Calculated properties

* tetragonal yttrium ruthenium gallium carbide Y2RuGaC in P4/mmm, No. 123: r²SCAN gallium electric field gradient (Vzz) -4.67 ×10²¹ V/m², (Vxx − Vyy)/Vzz at the Ga site 0.00, magnitude of e²qQ/h at the Ga site 19.3 MHz, highest ν_NQR(Ga) 9.65 MHz, carbon electric field gradient (Vzz) -3.24 ×10²¹ V/m², (Vxx − Vyy)/Vzz at the C site 0.00
* hexagonal barium zinc germanide Ba2ZnGe3 in P6_3/mmc, No. 194: r²SCAN real relative permittivity (n² − k²) at 633 nm 5.5, ε2 at 633 nm 17
* triclinic ordered AgCd0.5Zn1.5GaS4 in P1, No. 1, substitutional strontium impurity at the silver site, 1a site at x = 0.49, y = 0.32, z = 0.52, growth conditions giving the lowest defect formation energy: r²SCAN with HSE06 band edges defect formation energy ΔHD,q (q = +1, EF = EV) 0.00 eV, defect formation energy ΔHD,q (q = 0, EF = EV) 2.63 eV, defect formation energy ΔHD,q (q = -1, EF = EV) 5.70 eV
* hexagonal barium zinc bismuth oxide Ba2Zn2Bi2O(10-11) slab in P6_3/mmc, No. 194, half a plane of Ba termination above Bi: r²SCAN+rVV10 workfunction 3.7 eV
* tetragonal Cs2PaTeI5 in I4mm, No. 107: r²SCAN shifted to the HSE06 gap with spin–orbit coupling calculated onset–gap separation (E_onset − E_gap) 0.23 eV, photon energy at which the direct absorption coefficient reaches 10 μm⁻¹ 2.99 eV, α_dir(589 nm) 2.2 per μm, ideal solar cell efficiency for a 0.5 μm thick absorber with direct absorption only 20.8 %
* YSc2N3 in Immm, at 300 K: r²SCAN phonon frequency below which 50% of the heat is carried 110 cm^-1, phonon frequency below which 90% of the heat is carried 315 cm^-1
* triclinic C9H12OS5 in P-1, No. 2: r²SCAN+rVV10 energy offset between the first and second valence bands 0.04 eV
* monoclinic Y6Ge3SeS2 in C2/m, No. 12: HSE calculated band-gap energy 0.0 eV
* orthorhombic lithium silver zinc fluoride LiAgZnF4 in Imma, No. 74: r²SCAN hole mass along the a-axis 8.7 m_0, hole effective mass along the b axis 12 m_0, hole effective mass along c 17 m_0
* In3AlSb4 in I-42m: r²SCAN and r²SCAN+rVV10 static dielectric constant 15
* rhombohedral ordered Hg0.5Cd0.5Te in R3m, No. 160: HSE06+D3 calculated band-gap energy 0.7 eV
* niobium disulfide/monolayer gallium telluride: r²SCAN+rVV10 unrelaxed interfacial cleavage energy 0.292 J/m2, interface distance d 3.386 angstrom, work function Φ of the contact 6.292 eV, vacuum level shift on adding the 2D layer -1.070 eV